Simulation summary

We ran BLYP on AgAu4Pd (space group P-6m2) and found that its unit-cell volume is 115.4 Å³ and its number of atoms in the cell is 6. When MgZnMnSiO6 (space group Cmce) is calculated with r²SCAN+U, the unit-cell volume (Z = 8) is 850.4 Å³. We ran r2SCAN on MgPt5Te (space group P4/mmm) and found that its unit-cell volume (Z = 1) is 119.4 Å³. When CsIn2AcBr6 (space group R3) is calculated with r²SCAN+rVV10, the unit-cell volume (hexagonal axes, 30 atoms) is 1191 Å³ and the volume per atom is 39.69 Å³. We ran HSEsol on B2 TiRu and found that its unit-cell volume (Z = 1) is 27.79 Å³ and its volume per atom is 13.89 Å³. When YIn4Cl7 (space group C2/m) is calculated with r²SCAN+rVV10, the unit-cell volume (24 atoms) is 706.8 Å³. We ran optB86b-vdW on AgS (space group C2/m) and found that its unit-cell volume is 332.2 Å³, its number of atoms in the cell is 16 and its volume per atom is 20.76 Å³. We ran r2SCAN on GdBiF6 (space group P2_1/m) and found that its unit-cell volume (16 atoms) is 207.4 Å³ and its volume per atom is 12.96 Å³. We ran r2SCAN on Fe3Co4Al (space group Im-3m) and found that its unit-cell volume is 182.9 Å³ and its number of atoms in the cell is 16. When La2GaP (space group Cmcm) is calculated with r²SCAN+rVV10, the unit-cell volume is 452.8 Å³, the number of atoms in the cell is 16 and the volume per atom is 28.30 Å³. When CdHgO2 (space group R-3m) is calculated with PET-OMAD-S (machine-learned potential), the unit-cell volume (hexagonal axes) is 195.7 Å³, the number of formula units Z is 3 and the volume per atom is 16.30 Å³. When B2 PtMn is calculated with PBEsol (remark: not the ground state), the unit-cell volume is 29.13 Å³, the number of atoms in the cell is 2 and the volume per atom is 14.56 Å³. We ran PBEsol on Ag2Fe2Rh8Al3Ga (space group I4/mmm) and found that its unit-cell volume is 438.2 Å³ and its number of formula units Z is 2. We ran HSE06+D3 on Ga4Al4Se7S (space group P3m1) and found that its unit-cell volume is 396.6 Å³ and its number of atoms in the cell is 16. When Cs3MoO3F3 (space group R3) is calculated with r2SCAN, the unit-cell volume (hexagonal axes, 30 atoms) is 647.4 Å³. When CrB-type ZrNi is calculated with r²SCANh, the unit-cell volume (8 atoms) is 131.5 Å³ and the volume per atom is 16.44 Å³. When Ti6CN5 (space group P-3m1) is calculated with r²SCAN+SOC, the unit-cell volume is 115.0 Å³ and the number of formula units Z is 1. When PtNi2Al (space group I-4m2) is calculated with r2SCAN (remark: doubtful), the unit-cell volume (Z = 2) is 99.21 Å³ and the volume per atom is 12.40 Å³. We ran r2SCAN on Hf4SnGe (space group P4/mcc) and found that its unit-cell volume is 247.6 Å³ and its number of formula units Z is 2. We ran MACE-MPA-0 (machine-learned potential) on Hf2MoSiC4 (space group P3m1) and found that its unit-cell volume (8 atoms) is 110.8 Å³ and its volume per atom is 13.85 Å³. When Ti12O23(O2) (space group C2/m) is calculated with r2SCAN, the unit-cell volume is 1715 Å³ and the number of atoms in the cell is 148. When WO3 (space group R-3c) is calculated with r2SCAN, the unit-cell volume (hexagonal axes, Z = 6) is 313.7 Å³. When Ir4Ga3Si (space group P4/mmm) is calculated with LDA, the unit-cell volume is 108.0 Å³, the number of formula units Z is 1 and the volume per atom is 13.49 Å³. When eta-MgZn2 (space group P63/mmc) is calculated with r2SCAN, the unit-cell volume (12 atoms) is 192.1 Å³. When YGaAl6O12 (space group P1) is calculated with PBE, the unit-cell volume is 213.2 Å³ and the number of atoms in the cell is 20. We ran HSE06+D3 on F (space group Cmce) and found that its unit-cell volume is 124.6 Å³ and its number of atoms in the cell is 8. When N2S3O (space group P2_12_12_1) is calculated with r²SCAN+rVV10, the unit-cell volume (Z = 4) is 451.9 Å³. We ran r2SCAN on Li2MoAgB4 (space group P-6m2) and found that its unit-cell volume is 85.44 Å³ and its number of formula units Z is 1. We ran r2SCAN on BaPt (space group Fm-3m) and found that its unit-cell volume is 261.0 Å³ and its number of formula units Z is 4. When HfTaF6 (space group Fm-3m) is calculated with HSE06 (remark: doubtful: a missing or small moment may come from starting with too little spin, or none), the unit-cell volume (32 atoms) is 566.4 Å³ and the volume per atom is 17.70 Å³. We ran PBEsol on TaV2Ru (space group F-43m) and found that its unit-cell volume is 225.9 Å³ and its number of formula units Z is 4. When Pd2InSn (space group Pmmn) is calculated with r2SCAN, the unit-cell volume is 161.4 Å³ and the number of atoms in the cell is 8.